Simulation summary

Within r2SCAN+rVV10, Al2BiP (space group I-42d) (temp. 300 K) is found to have a median free path (heat carriers) of 750 nm, a median speed (heat carriers) of 2.4 km/s and a median lifetime (heat carriers) of 300 ps.

Within r2SCAN+rVV10, HgCd3Te4 (space group P-43m) (temp. 300 K) is found to have a median free path (heat carriers) of 14 nm, a median speed (heat carriers) of 1.5 km/s and a median lifetime (heat carriers) of 9.2 ps.